Computed values

Within r2SCAN meta-GGA, monoclinic K₂Tc₃S₆ [C2/c, No. 15] is found to have a band-gap shift per unit pressure of -4.9 meV/GPa, a theoretical dE_g/d ln V of 0.19 eV, a theoretical direct-gap volume deformation potential aV of 0.19 eV and a bulk modulus (K) of 38.2 GPa. monoclinic C₈H₁₈N₃S₃V [P2₁, No. 4] was studied in r²SCAN+rVV10, where its band-gap shift per unit pressure equals -72.6 meV/GPa, its theoretical dE_g/d ln V equals 0.92 eV, its theoretical direct-gap volume deformation potential aV equals 0.90 eV and its bulk modulus (K) equals 12.6 GPa. CsMoHP2O9 [P21/c] was studied in r2SCAN meta-GGA, where its band-gap shift per unit pressure equals 54.4 meV/GPa, its theoretical dE_g/d ln V equals -0.91 eV, its theoretical direct-gap volume deformation potential aV equals -1.38 eV and its bulk modulus (K) equals 16.6 GPa. monoclinic Au₃SnP₇ [P2₁/m, No. 11] was studied in r2SCAN meta-GGA, where its band-gap shift per unit pressure equals -4.6 meV/GPa, its theoretical dE_g/d ln V equals 0.44 eV, its theoretical direct-gap volume deformation potential aV equals -0.16 eV and its bulk modulus (K) equals 93.7 GPa. monoclinic C₇H₆N₂O₈ [C2, No. 5] was studied in r²SCAN+rVV10, where its band-gap shift per unit pressure equals -128 meV/GPa, its theoretical dE_g/d ln V equals 2.28 eV, its theoretical direct-gap volume deformation potential aV equals 1.80 eV and its bulk modulus (K) equals 17.8 GPa. tetragonal BaTiNiP₂ [I-4m2, No. 119] was studied in r2SCAN meta-GGA, where its band-gap shift per unit pressure equals -1.6 meV/GPa, its theoretical dE_g/d ln V equals 0.12 eV, its theoretical direct-gap volume deformation potential aV equals -0.16 eV and its bulk modulus (K) equals 74.7 GPa. Within r²SCAN+rVV10, cubic potassium hexachlorotellurate is found to have a band-gap shift per unit pressure of -106 meV/GPa, a theoretical dE_g/d ln V of 2.02 eV, a theoretical direct-gap volume deformation potential aV of 1.08 eV and a bulk modulus (K) of 19.0 GPa. zinc aluminate spinel [Fd-3m, No. 227] was studied in r2SCAN meta-GGA, where its band-gap shift per unit pressure equals 36.2 meV/GPa, its theoretical dE_g/d ln V equals -7.70 eV, its theoretical direct-gap volume deformation potential aV equals -7.70 eV and its bulk modulus (K) equals 213 GPa. As measured, it has a bulk modulus of 204 GPa (gahnite, isothermal, third-order Birch-Murnaghan, K' = 4.9, multi-anvil XRD). Within r2SCAN meta-GGA, As2O5 [P41212] is found to have a band-gap shift per unit pressure of 82.9 meV/GPa, a theoretical dE_g/d ln V of -9.11 eV, a theoretical direct-gap volume deformation potential aV of -9.11 eV and a bulk modulus (K) of 110 GPa. In experiments on As2O5 (P212121), the bulk modulus is 78.1 GPa. rhombohedral Y₃Ag₄AsS₈ [R-3m, No. 166] was studied in r2SCAN meta-GGA, where its band-gap shift per unit pressure equals -29.1 meV/GPa, its theoretical dE_g/d ln V equals 2.02 eV and its bulk modulus (K) equals 69.3 GPa. Within r²SCAN+U+rVV10, hexagonal NH₄Ti(C₂O₄)₂·2H₂O [P6₄22, No. 181] is found to have a band-gap shift per unit pressure of -99.5 meV/GPa, a theoretical dE_g/d ln V of 4.81 eV and a bulk modulus (K) of 48.4 GPa. Within r²SCAN+U, monoclinic MgZn₂Ti₃O₈ [C2/m, No. 12] is found to have a band-gap shift per unit pressure of -11.2 meV/GPa, a theoretical dE_g/d ln V of 1.92 eV, a fractional change in magnetic moment per fractional change in volume of 0.68 and a bulk modulus (K) of 172 GPa.